DFT results

Crystal & Space group & Case & Functional & Result \\
\hline
Pb$_4$SSe$_3$ & C2/m & - & MACE-MPA-0 (machine-learned potential) & modulus of rigidity (Hill average) 22.06 GPa; Hill Young's modulus E$_H$ 56.85 GPa; Poisson's ratio (Hill) 0.288; aggregate compressional wave velocity V$_P$ 3.098 km s⁻¹; S-wave velocity of the polycrystalline material 1.689 km s⁻¹; Debye temperature derived from elastic moduli 181.6 K \\
La$_2$NHTe & I$\bar{4}$m2 & - & HSE & calculated smallest direct gap 1.47 eV; calculated band gap in the presence of spin-orbit coupling 1.19 eV; calculated lowest direct bandgap including spin-orbit interaction 1.19 eV \\
CuHg$_2$GaSe$_3$S & Cm & - & r²SCAN+SOC & V/N 24.4 Å³/atom \\
HZO & Pc & nearest-neighbor $\mathrm{Sc_{Hf}}$–$\mathrm{H_{i}}$ pair, modeled as an ordered alloy & r²SCAN & donor level (+/0) above E$_v$ -0.09 eV; transition level (0/2-) above E$_v$ 3.40 eV \\
Zr$_3$Fe$_2$ & P4/mmm & - & r²SCAN & shear modulus of elasticity 42.4 GPa; elastic modulus (E) 113 GPa; ν 0.33; density 7.26 g cm⁻³; bulk modulus −V(∂P/∂V) 109 GPa; universal anisotropy factor A$_U$ 0.78 \\
KNbTe$_2$ & R$\bar{3}$m & double counting: fixed, bands: pbesol, kelvin: 600 & PBEsol+DMFT at 600 K with a fixed double counting & magnetic-ion character at the poorer band edge in DMFT, set to 0 if gapless or if a wide band determines the gap 0.00 % \\
wurtzite-stannite CZGS & Pmn2$_1$ & - & r²SCAN & Cu RMS displacement per axis at 298 K 0.116 angstrom; Zn RMS displacement per axis at 298 K 0.104 angstrom; Ge RMS displacement per axis at 298 K 0.083 angstrom; S RMS displacement per axis at 298 K 0.089 angstrom \\
Co$_4$Ni & I4/m & - & r²SCAN+SOC & orbital moment of Co for c-axis magnetisation 0.071 μB; orbital moment of Ni for c-axis magnetisation 0.038 μB; m$_L$(Co) with spins along the a direction 0.073 μB \\